Computed values

Crystal & Symmetry & Theory & Result \\
\hline
trigonal BaLaCd$_{2}$Sn$_{2}$ & P$\bar{3}$m1, #164 & WC & computed band gap 0.00 eV \\
monoclinic Sr$_{2}$AuSi & P2$_{1}$/m, #11 & r2SCAN meta-GGA & bulk modulus 42 GPa \\